First-principles data

GGA-PBEsol predicts that RbPbIrH6 (No. 216) has an effective mass of electrons of 0.57 m₀.
r²SCAN+rVV10 with HSE06 band edges gives CdTe(110) grown on InGaSb2(100) [zincblende (110)], coincidence cell 3 (remark: this method missed its lab check) a valence band step from the substrate to the film of -0.83 eV and a conduction band step from the substrate to the film of 0.35 eV.
r²SCAN predicts that K7Ta(SO4)6 (No. 148) has an electron occupation of the 3p subshell per potassium atom of 6.0, a barycentre of the filled part of the K 3p band referenced to the valence band edge Ev of -10.73 eV, an electron occupation of the 5d subshell per tantalum atom of 2.4, a barycentre of the filled part of the Ta 5d band referenced to the valence band edge Ev of -4.96 eV, an electron occupation of the 3p subshell per sulfur atom of 1.2 and a barycentre of the filled part of the S 3p band referenced to the valence band edge Ev of -5.73 eV.
r²SCAN+rVV10 gives Rb2K2ZnP2 (R-3m) an electron occupation of the 3p subshell per phosphorus atom of 4.7 and a barycentre of the filled part of the P 3p band referenced to the valence band edge Ev of -0.90 eV.
r²SCAN gives ordered PbZr0.5Ti0.5O3 (No. 160) a Vzz at the Zr nucleus of 2.68 ×10²¹ V/m², an EFG asymmetry parameter η at the Zr site of 0.00, a magnitude of the Zr quadrupole coupling constant of 11.4 MHz, a highest NQR transition frequency for Zr of 3.42 MHz, a Vzz at the Ti nucleus of 1.78 ×10²¹ V/m² and an EFG asymmetry parameter η at the Ti site of 0.00.
r²SCAN+U predicts that BaFe2F7 (No. 14) has an opposite-spin valence band edge below the VBM of 1.84 eV and an energy of the other spin channel's band edge above the conduction band minimum of 2.68 eV.
r²SCAN predicts that SrMgIrZn (R3m) has an average Bader volume of Sr of 22.4 Å^3, an average Bader volume of Mg of 12.4 Å^3, an average Bader volume of Ir of 39.0 Å^3 and an average Bader volume of Zn of 20.7 Å^3.
r²SCAN+rVV10 predicts that amorphous Y63Sc21Zr9Hf7 oxynitride with 25% N (remark: a learned potential made the glass) has a Cahill–Pohl κ_min at 300 K of 0.94 W/m·K, a Cahill–Pohl κ_min(T → ∞) of 1.1 W/m·K, a longitudinal wave velocity of 5.57 km s⁻¹ and a shear wave velocity of 2.89 km s⁻¹.
ωB97X predicts that a neutral bromine vacancy defect (4-fold site) in RaSrBr4 (No. 166) (24 atoms/cell) has a calculated largest Eg near the Fermi energy of 4.433 eV, a calculated HOMO-LUMO gap of 2.735 eV, a net spin magnetisation per cell of 1 μB and a largest on-site spin moment of 0.023 μB.
r²SCAN gives SrGaPaO5 (No. 15) an E(VB) − E(VB−1) of 0.09 eV.
r²SCAN+rVV10 predicts that Nb3Ge(100) grown on tetragonal ZrO2(001) (remark: this method failed a lab check: work of separation) has a work per unit area to separate the interface into two free surfaces of 2.40 J m-2.
HSE06 predicts that the complex formed by a substitutional antimony atom and a substitutional arsenic atom in Ge has a pairing energy (EF at the VBM, positive = bound) of -0.42 eV, a pairing energy (EF at midgap, positive = bound) of -0.42 eV, a pairing energy (EF at the CBM, positive = bound) of 0.16 eV and a pairing energy (neutral defects, positive = bound) of 0.16 eV.
r²SCAN gives Cu6TaVS8 (No. 115) a shear elastic modulus of 27.4 GPa, an elastic modulus of 68.2 GPa, a Poisson's coefficient ν of 0.24, a D_calc of 4.50 g cm⁻³, a bulk modulus (K) of 44.4 GPa and an A^U of 0.57.
MS2 predicts that ordered Ga0.5Al0.5P0.5As0.5 (No. 25) has a calculated Eg of 1.56 eV.
r²SCAN+rVV10 predicts that C17H12N2 (No. 2) has a ΔE_hull of 217 meV per atom, a cohesive energy Ec of 5.38 eV/atom and a D_calc of 1.34 g cm⁻³.
r²SCAN+SOC gives electrons in AgTiO(AsO4) (C2/c) a Seebeck coefficient S at T = 300 K and doping concentration 1e+18 cm⁻³ of -567 μV K⁻¹, a Seebeck coefficient S at T = 300 K and doping concentration 1e+19 cm⁻³ of -371 μV K⁻¹, a Seebeck coefficient S at T = 300 K and doping concentration 1e+20 cm⁻³ of -196 μV K⁻¹ and a Seebeck coefficient S at T = 300 K and doping concentration 1e+21 cm⁻³ of -79 μV K⁻¹.
TASK predicts that BeGeN2 (No. 33) has a calculated difference between the minimum direct gap and the fundamental gap with the TASK functional of 0.00 eV.
r²SCAN+rVV10 gives K2GeAs2 (No. 72) an RMS atomic displacement (As, a axis, 298 K) of 0.143 Å, a r.m.s. amplitude of vibration of arsenic parallel to the b axis at 298 K of 0.137 Å and a r.m.s. amplitude of thermal vibration of As along the c-axis at T = 298 K of 0.121 Å.
r²SCAN gives BaPtV2O8 (No. 12) a compression modulus of 56 GPa.
SG4 gives ordered PtS0.5Se0.5 (No. 115) (remark: without LO-TO splitting) a top zone-centre optical mode of 433 cm-1.
r²SCAN predicts that Hf2C3 (No. 63) has a D_calc of 11.44 g cm⁻³, a mean nearest-neighbour (NN) spacing of 1.949 Å, an a-axis lattice constant of 3.146 Å, a b of 21.98 Å, a lattice parameter c of 3.302 Å and a mean first-shell distance at the C site of 1.963 Å.
r²SCAN+SOC gives TiRe (Pm-3m) a mean density of states in a window of roughly ±0.2 eV centred on EF of 0.760 states/eV per atom, an average vF of 5.862 10⁵ m/s, a Drude plasma energy ħω_p averaged over directions of 7.378 eV and a ρ0λ averaged over transport directions of 6.709 10⁻¹⁶ Ω m².
r²SCAN gives CaCo2SbN (No. 63) (remark: The state that began with all its spins parallel has lost its moments, and lies 41 meV per spin above this order in r2SCAN, which is far less than parallel spins do in the model. So its spins don't follow the model, and none of these values can be relied on) a ΘCW of -1040 K.
r²SCAN gives Cd24Zn7TiO32 (Cm) a shear elastic modulus of 21 GPa and an elastic modulus of 58 GPa.